Crystal & Symmetry & System & Method & WGP extinction ratio at 365 nm [dB] & Wire-grid transmittance T at λ = 365 nm [%] \\
\hline
rutile MnO$_2$ & - & gap: own, wavelength: 365, period: 100, width: 30, height: 150 & Meep, on r²SCAN+U & 29.2 & 65 \\
Ba12Ir2Au5 & C2/m & - & Meep, on r²SCAN & 11.4 & 59 \\
Mg$_2$MnPd$_6$ & Pnma, no. 62 & gap: HSE06, wavelength: 365, period: 100, width: 30, height: 150 & Meep, on r²SCAN & 22.7 & 65 \\
2H-MoS$_2$ & - & gap: own, wavelength: 365, period: 100, width: 30, height: 150 & Meep, on r²SCAN+rVV10 & 30.4 & 65 \\
FeCo5Al4 & P4/mmm & - & Meep, on r²SCAN & 22.6 & 65 \\